Simulation summary

r2SCAN run on LaAgRu4O12 (lanthanum silver ruthenium oxide) [C2/m, #12] finished: highest magnetic moment on any atom = 1.34 μB, μ_0M_s = 0.00 T, energy of the lowest non-ferromagnetic order relative to the ferromagnetic state = -171 meV per magnetic atom
r²SCAN+rVV10 run on Cs2CuBr7 (cesium copper bromide) [I4/mmm, #139] finished: shortest Cu–Br bond length = 2.34 Å, first-neighbor distance r(Br–Br) = 2.54 Å, shortest Cs–Br bond length = 3.92 Å
r2SCAN run on tricopper nitride (Cu3N) [Pm-3m, #221], +2.4% (110) biaxial strain, out-of-plane dimension fixed finished: lowest Γ-point phonon frequency excluding acoustic modes (imaginary reported as negative) = 90.42 cm^-1
LDA run on 2H-chromium disulfide, shear strain of +3.6% between the [11-20] and [0001] directions finished: lowest Γ-point phonon frequency excluding acoustic modes (imaginary reported as negative) = 18.63 cm^-1
r²SCAN with spin–orbit coupling run on intermetallic TaFeRhAl [F-43m, #216] finished: Fe orbital moment for magnetization along the a axis = 0.034 μB
r²SCAN+rVV10 run on LaPd2Bi2 [P4/nmm] finished: absorptive part ε_2 of the interband dielectric function averaged from 800 to 2500 nm = 32
PET-OMAD-S (machine-learned potential) run on Pb3Si3N8 [P-6, #174] finished: G_Hill = 63.87 GPa, aggregate Young's modulus Y (VRH) = 161.2 GPa, elastic stiffness constant C11 = 205.0 GPa, elastic stiffness constant C12 = 80.60 GPa, elastic stiffness constant C13 = 40.42 GPa, elastic stiffness constant C33 = 286.1 GPa
vdW-DF2 run on (100)-oriented Zn5STe4 surface [Imm2, #44], 8.4 Å slab finished: valence band maximum below the vacuum level = 5.63 eV